Calculated properties

Compound	Space group	measured	Functional	Vibrational entropy (50 K) [J/(mol K)]	Vibrational entropy (100 K) [J/(mol K)]	Vibrational entropy (200 K) [J/(mol K)]	Vibrational entropy (298 K) [J/(mol K)]	Vibrational entropy (600 K) [J/(mol K)]	Vibrational entropy (1000 K) [J/(mol K)]
MnPS3	R-3	-	r²SCAN+rVV10	11.0	39.0	92.0	132.0	212.0	274.0
manganese ferrocyanide (Mn2Fe(CN)6)	P-31m, no. 162	-	r²SCAN	16	66	174	267	466	633
TiSr2BaO5	Immm, no. 71	-	r²SCAN	18.0	63.0	151.2	221.4	364.5	475.2
scheelite-type zirconium silicate (ZrSiO4)	-	ZrSiO4 (zircon, I41/amd): standard entropy 84 J/(mol K) (298 K)	r²SCAN	1.8	12.0	45.0	78.6	160.2	231.0
Ta2Ca4O9	P21/c, no. 14	-	r²SCAN	18	74	200	308	536	718
PbAl5Ba5	P-6m2, no. 187	-	r²SCAN	94	209	368	471	658	798
Ni9ZnO10	P-1, no. 2	-	r²SCAN+U	10	68	232	380	690	936
Au2CdF8	P4/mcc, no. 124	-	r²SCAN	42	109	224	310	484	619
Ca3TeSe2	P-3m1, no. 164	-	r²SCAN+rVV10	22.8	76.8	161.4	217.2	319.8	395.4
TaSr2N3	C2/c, no. 15	-	r²SCAN	15.6	49.8	110.4	156.0	247.8	321.6
AuCuNa4As2	C2/m, no. 12	-	r²SCAN	42.4	120.0	235.2	310.4	446.4	548.0
FeMg7Si4O16	P-1, no. 2	-	r²SCAN+U	8	59	224	389	778	1109
Pd3K2Se4	Fddd, no. 70	-	r²SCAN+rVV10	57.6	146.7	276.3	360.0	513.9	627.3
Mg2SrBa3Si4O14	Cm, no. 8	-	r²SCAN	38	130	312	463	804	1087
BaLaCrO4	I4mm	-	r²SCAN+U	12.6	44.8	111.3	164.5	273.7	360.5
Ni3GeSe2S2	C2, no. 5	-	r²SCAN	30.4	88.0	187.2	256.8	390.4	491.2
ZnInGaTe4	I-4	-	r²SCAN+rVV10	54.6	129.5	233.8	300.3	420.0	508.9
AgCsO	I4/mmm, no. 139	-	r²SCAN+rVV10	25.5	54.9	93.9	119.7	169.2	206.7
GeSbP	Pm	-	r²SCAN+rVV10	15.6	38.4	75.6	102.0	151.8	189.6
MgGa2SnN4	I-42m	-	r²SCAN	6.4	28.8	83.2	132.8	248.8	344.8
MoTaN	P4/nmm, no. 129	-	r²SCAN	3.3	16.8	44.7	66.9	113.7	150.3
YBiTe3	P21/m	-	r²SCAN+rVV10	48.5	110.0	188.5	237.0	323.0	386.5
MgNaAs	P4/nmm, no. 129	-	r²SCAN	10.5	34.5	74.1	101.4	151.8	189.6
Er4Ba3O9	R32, no. 155	-	r²SCAN	61	160	331	459	715	914